IrLa₄Sn (P2₁/m) by r2SCAN -> bulk modulus of elasticity 35.5 GPa
Nb₂O₇Ti (Cm) by r2SCAN -> bulk modulus of elasticity 168 GPa
BaYON (Pca21) by r2SCAN -> bulk modulus of elasticity 64.2 GPa
CuMoTi₆ (I4/mmm) by r2SCAN -> bulk modulus of elasticity 119 GPa